Computed values

FeSiZr (Pnma)
functional: r²SCAN + spin-orbit coupling
magnetic anisotropy energy density: 0.37 MJ/m³
anisotropy energy E$_{ani}$: 0.11 meV per magnetic atom
anisotropy field: 1.8 T
magnetic hardness parameter κ: 1.33
theoretical (BH)_max: 52 kJ/m³
spin magnetization μ₀M: 0.51 T

CoIr$_{2}$ (I4/mmm)
functional: r²SCAN + spin-orbit coupling
magnetic anisotropy energy density: 12.2 MJ/m³
anisotropy energy E$_{ani}$: 3.0 meV per magnetic atom